First-principles data

| Compound | Space group | Theory | Result |
|---|---|---|---|
| HgZnSSe | R3m | r²SCANh | unit-cell volume (hexagonal axes) 580.7 Å³; number of formula units Z 6 |
| Li3NbS4 | I-42m | r²SCANh | unit-cell volume (16 atoms) 346.9 Å³; volume per atom 21.68 Å³ |